Calculated properties

r2SCAN gives Ca2AgSi (Fm-3m) a conventional cell volume (Z = 4) of 380.0 Å³.
r2SCAN gives LaCo4Ga6 (P-6m2) a volume of the conventional unit cell of 167.9 Å³ and a number of atoms in the cell of 11.
PBEsol predicts that ordered Na0.2Li0.8H (I4/m, No. 87) has a unit cell volume (20 atoms) of 182.8 Å³ and a volume per atom of 9.140 Å³.
PBE predicts that In (I4/mmm, No. 139) has a volume of the unit cell (2 atoms) of 55.03 Å³.
MS1 gives Sc5PtAg4 (P4/mmm) a unit cell volume (Z = 1) of 195.0 Å³.
r2SCAN gives N17V16 (P-6m2, No. 187) a unit cell volume (Z = 1) of 279.8 Å³.
r2SCAN predicts that CaNb3S6 (P6322, No. 182) has a unit-cell volume of 420.2 Å³, a number of atoms in the cell of 20 and a volume per atom of 21.01 Å³.
r2SCAN predicts that Tl6RuF12 (P-1) has a cell volume V of 734.5 Å³, a number of formula units Z of 2 and a volume per atom of 19.33 Å³.
r2SCAN gives K8O10P2 (C2/m, No. 12) a cell volume (Z = 2) of 719.2 Å³.
r2SCAN predicts that As12Sn3Sr14 (R3, No. 146) has a unit cell volume (hexagonal axes, Z = 3) of 2593 Å³.
MACE-MPA-0 (machine-learned potential) predicts that Al2In4N5P (P3m1, No. 156) has a unit-cell volume of 188.6 Å³, a number of atoms in the cell of 12 and a volume per atom of 15.72 Å³.
r2SCAN predicts that Li8Ba (P-3m1) has a unit cell volume of 245.5 Å³, a number of formula units Z of 1 and a volume per atom of 27.28 Å³.
r2SCAN predicts that ordered In0.4Ga0.6P (Cm, No. 8) has a unit cell volume (20 atoms) of 445.5 Å³ and a volume per atom of 22.27 Å³.
r2SCAN predicts that kesterite Ag2Se4SiZn has a unit cell volume (Z = 2) of 385.9 Å³.
PBE predicts that BiCa2PSr (P4/mmm, No. 123) has a cell volume V of 163.2 Å³ and a number of formula units Z of 1.
PBEsol predicts that AsBiMoTa (Imm2, No. 44) has a volume of the unit cell of 164.3 Å³ and a number of formula units Z of 2.